In experiments on Ag2S (alpha, orthorhombic, P21/c), the heat capacity is 76.53 J/(mol K) (298 K).
Task: estimate the r²SCAN result for disilver sulfide (Ag2S) (Cmcm).
Answer: isochoric heat capacity (50 K) 40.8 J/(mol K), isochoric heat capacity (100 K) 55.5 J/(mol K), isochoric heat capacity (200 K) 67.8 J/(mol K), isochoric heat capacity (298 K) 71.4 J/(mol K), isochoric heat capacity (600 K) 73.8 J/(mol K) and isochoric heat capacity (1000 K) 74.4 J/(mol K)

Q: What does r2SCAN+rVV10 give for KZnSb (P6₃/mmc)?
A: The isochoric heat capacity (50 K) is 35.4 J/(mol K), the isochoric heat capacity (100 K) is 58.5 J/(mol K), the isochoric heat capacity (200 K) is 69.9 J/(mol K), the isochoric heat capacity (298 K) is 72.6 J/(mol K), the isochoric heat capacity (600 K) is 74.1 J/(mol K) and the isochoric heat capacity (1000 K) is 74.7 J/(mol K).

Experimentally, LiBr (Fm-3m) has a heat capacity of 48.94 J/(mol K) (298.15 K).
Task: estimate the r²SCAN result for rock-salt lithium bromide (LiBr) (Fm3̄m).
Answer: isochoric heat capacity (50 K) 18.0 J/(mol K), isochoric heat capacity (100 K) 34.2 J/(mol K), isochoric heat capacity (200 K) 44.6 J/(mol K), isochoric heat capacity (298 K) 47.4 J/(mol K), isochoric heat capacity (600 K) 49.2 J/(mol K) and isochoric heat capacity (1000 K) 49.6 J/(mol K)

Task: estimate the r²SCAN result for dipotassium sodium aluminum hexafluoride (K2NaAlF6) (Fm3̄m).
Answer: isochoric heat capacity (50 K) 48 J/(mol K), isochoric heat capacity (100 K) 111 J/(mol K), isochoric heat capacity (200 K) 180 J/(mol K), isochoric heat capacity (298 K) 211 J/(mol K), isochoric heat capacity (600 K) 238 J/(mol K) and isochoric heat capacity (1000 K) 245 J/(mol K)

Measurements on Mn7SiO12 (I41/acd) find a heat capacity of 380.79 J/(mol K) (braunite, 298 K).
Q: What does r2SCAN+U give for Mn₇SiO₁₂ (I4₁/acd)?
A: The isochoric heat capacity (50 K) is 36 J/(mol K), the isochoric heat capacity (100 K) is 130 J/(mol K), the isochoric heat capacity (200 K) is 286 J/(mol K), the isochoric heat capacity (298 K) is 370 J/(mol K), the isochoric heat capacity (600 K) is 458 J/(mol K) and the isochoric heat capacity (1000 K) is 482 J/(mol K).

Q: What does r2SCAN+U give for BaMnTeO₆ (P312)?
A: The isochoric heat capacity (50 K) is 29.7 J/(mol K), the isochoric heat capacity (100 K) is 66.6 J/(mol K), the isochoric heat capacity (200 K) is 126.9 J/(mol K), the isochoric heat capacity (298 K) is 164.7 J/(mol K), the isochoric heat capacity (600 K) is 205.2 J/(mol K) and the isochoric heat capacity (1000 K) is 216.9 J/(mol K).

Q: What does r2SCAN+rVV10 give for Ba₂AuBi (Fm3̄m)?
A: The isochoric heat capacity (50 K) is 76.4 J/(mol K), the isochoric heat capacity (100 K) is 92.8 J/(mol K), the isochoric heat capacity (200 K) is 98.0 J/(mol K), the isochoric heat capacity (298 K) is 98.8 J/(mol K), the isochoric heat capacity (600 K) is 99.6 J/(mol K) and the isochoric heat capacity (1000 K) is 99.6 J/(mol K).

Task: estimate the r2SCAN+rVV10 result for Cs2PdAs2 (Cmcm).
Answer: isochoric heat capacity (50 K) 72.0 J/(mol K), isochoric heat capacity (100 K) 101.0 J/(mol K), isochoric heat capacity (200 K) 117.0 J/(mol K), isochoric heat capacity (298 K) 121.0 J/(mol K), isochoric heat capacity (600 K) 124.0 J/(mol K) and isochoric heat capacity (1000 K) 124.5 J/(mol K)